Computed values

Formula; Symmetry; Case; Functional; Remark; Result
LiTlSm2S4; Cmcm; -; r2SCAN+rVV10 shifted to the HSE06 gap; 4f levels left out; "theoretical optical absorption onset relative to Eg 0.30 eV; energy at which direct absorption first reaches 10 per micrometre 3.39 eV; 589 nm absorption coefficient due to k-conserving transitions 0.00 per μm; η_max of an ideal 0.5 μm thick solar cell (direct transitions only) 10.0 %"
Pb3ZnSe2Te2; No. 25; -; r2SCAN+SOC; -; formation enthalpy -0.46 eV/atom
P-3m1 NiTe2(0001)/Cmcm BaPdS2(010) stack; -; -; r2SCAN+rVV10; -; "smallest cross-interface atomic separation 3.45 Å; interface dipole potential step ΔV 1.28 eV"
Ta2Nb; I4/mmm; neutral Nb vacancy, 27-atom cell; r²SCAN; -; electronic density of states near the Fermi level (within about 0.4 eV) 1.266 states/eV per atom